Calculations on the iron cobalt palladium nitride FeCo2PdN (P4/mmm) with DFT (r2SCAN) yield an E_form of -0.13 eV per atom.
With DFT (PBEsol), we obtain for TiMoSi (Ima2) an E_form of -0.61 eV per atom.
Calculations on NiCu2Pt intermetallic (P4/mmm) with DFT (LDA) yield an E_form of -0.05 eV per atom.
With r2SCAN+rVV10, we obtain for EuAg2NiC16N12 (Pm) an E_form of 0.35 eV per atom.
With r2SCAN+rVV10, we obtain for Fr2RbYBr6 (Fm-3m) an E_form of -2.08 eV per atom.
With DFT (r2SCAN), we obtain for U4Co3Ni (Pmm2) an E_form of -0.04 eV per atom.
With r2SCAN+rVV10, we obtain for Ba2SiSe4 (Pnma) an E_form of -1.70 eV per atom.
Calculations on Ti3Zn2Ga intermetallic (Cmmm) with DFT (r2SCAN) yield an E_form of -0.35 eV per atom.
With DFT (r2SCAN), we obtain for Sr2NdRuO6 (P21/c) an E_form of -2.64 eV per atom.
With DFT (r2SCAN), we obtain for Hf2Co2Ir2ZnAl (P-4m2) an E_form of -0.71 eV per atom.
Calculations on SnGe2C (R3m) with hybrid DFT (HSE06) (remark: doubtful: it includes the strain energy of another functional's geometry) yield an E_form of 0.51 eV per atom.
With DFT (PBEsol), we obtain for ScTiNi2 intermetallic (P4/mmm) an E_form of -0.45 eV per atom.
Calculations on ordered Mg0.5Zn1.5Cu (Cmcm) with DFT (r2SCAN) yield an E_form of -0.05 eV per atom.
Calculations on the strontium iridium oxide Sr2IrO3 (Immm) with DFT (r2SCAN) yield an E_form of -2.20 eV per atom.
Calculations on the thallium nickel chromium chloride TlNiCrCl6 (P312) with r2SCAN+U+rVV10 yield an E_form of -1.22 eV per atom.
With rev-vdW-DF2, we obtain for Hg3S2Se (R3m) (remark: doubtful: it includes the strain energy of another functional's geometry) an E_form of -0.18 eV per atom.